Q: What does strained cells' levels (r2SCAN, without spin-orbit coupling) give for Li3HTe (Pm-3m) (temperature: 900, bands: hse06, carriers: holes, doping: 19)?
A: The holes' deformation potential is 3.5 eV.

Q: What does HSE06 give for tetragonal PaU4O10 (I4/m)?
A: The calculated gap of one spin is 5.47 eV.

Task: estimate the PET-OMat-S (machine-learned potential) result for rhombohedral Ga3B4As7 (R3m).
Answer: lowest optical phonon at the zone centre (negative if imaginary) 40.35 cm⁻¹, mean lattice thermal conductivity at 300 K 22.82 W/(m K), lattice thermal conductivity across the c axis at 300 K 28.25 W/(m K), lattice thermal conductivity along the c axis at 300 K 11.95 W/(m K) and mean lattice thermal conductivity at 300 K with a single isotope of each element 23.41 W/(m K)

Task: estimate the r2SCAN+U result for Ca5V3O12 (Pnma).
Answer: mean Bader basin volume (Ca) 12.2 Å³, mean Bader basin volume (V) 7.7 Å³ and mean Bader basin volume (O) 16.3 Å³

Task: estimate the r2SCAN result for monoclinic Zn2PaNpO8 (C2/m).
Answer: formation energy -2.6 eV per atom

Q: What does r2SCAN+U give for monoclinic Tl2U3SbO12 (C2/m)?
A: The mean Bader basin volume (Tl) is 36.9 Å³, the mean Bader basin volume (U) is 14.8 Å³, the mean Bader basin volume (Sb) is 8.9 Å³ and the mean Bader basin volume (O) is 16.4 Å³.

Q: What does r2SCAN give for MgIn2 (Cmcm)?
A: The reflectance (450 nm) is 91 %, the reflectance (550 nm) is 91 %, the reflectance (633 nm) is 91 % and the reflectance (650 nm) is 91 %.

Q: What does r2SCAN give for HfB2 on top of ZnO(10-10)?
A: The interface energy is -1.26 J/m².

Task: estimate the PET-OMat-S (machine-learned potential) result for tetragonal Mg2ZrRh4In (P4/mmm).
Answer: shear modulus (Hill average) 64.53 GPa, Young's modulus (Hill average) 167.8 GPa, elastic constant C11 229.6 GPa, elastic constant C12 86.02 GPa, elastic constant C13 104.0 GPa and elastic constant C33 210.3 GPa

Q: What does r2SCAN+rVV10 give for I4/mcm Mo5Si3(101) on Im-3m K(110)?
A: The work of separation is 1.10 J/m², the shortest distance across is 3.17 Å and the contact potential is 2.06 eV.

Q: What does r2SCAN+rVV10 give for trigonal CaHfBr6 (P-31m)?
A: The energy above hull is 43 meV/atom, the cohesive energy is 4.02 eV/atom, the density is 4.27 g/cm³ and the formation energy with spin-orbit coupling is -1.797 eV/atom.

Q: What does r2SCAN give for orthorhombic VFeB (Pmma)?
A: The largest spin moment within a sphere is 1.60 μB and the best other order less best altermagnet is -8.4 meV per magnetic atom.